Simulation summary

## BiLaS in I4/mmm
r²SCAN+rVV10 results
ε2 at 0.5 eV excluding the intraband (Drude) term: 2.6
ε2 at 0.75 eV excluding the intraband (Drude) term: 8.1
ε2 at 1 eV excluding the intraband (Drude) term: 6.0
ε2 at 1.25 eV excluding the intraband (Drude) term: 4.2
ε2 at 1.5 eV excluding the intraband (Drude) term: 3.5
ε2 at 2 eV excluding the intraband (Drude) term: 5.6

## Al3IrRhNiZr3 in P-6
r2SCAN meta-GGA results
ε2 at 0.5 eV excluding the intraband (Drude) term: 54
ε2 at 0.75 eV excluding the intraband (Drude) term: 24
ε2 at 1 eV excluding the intraband (Drude) term: 26
ε2 at 1.25 eV excluding the intraband (Drude) term: 36
ε2 at 1.5 eV excluding the intraband (Drude) term: 35
ε2 at 2 eV excluding the intraband (Drude) term: 25

## SnAu6Pd5 in Immm
r2SCAN meta-GGA results
ε2 at 0.5 eV excluding the intraband (Drude) term: 94
ε2 at 0.75 eV excluding the intraband (Drude) term: 47
ε2 at 1 eV excluding the intraband (Drude) term: 33
ε2 at 1.25 eV excluding the intraband (Drude) term: 24
ε2 at 1.5 eV excluding the intraband (Drude) term: 21
ε2 at 2 eV excluding the intraband (Drude) term: 15

## GaZnAg5 in P4/mmm
r2SCAN meta-GGA results
ε2 at 3 eV excluding the intraband (Drude) term: 3.3
ε2 at 5 eV excluding the intraband (Drude) term: 4.0